Computed values

crystal  space group  case  functional  cutoff frequency for 50% of the phonon heat transport in 100 nm grains [cm-1]  cutoff frequency for 90% of the phonon heat transport in 100 nm grains [cm-1]
AgCu4(AsO4)3  C2/c  at 300 K  DFT (r2SCAN)  51  244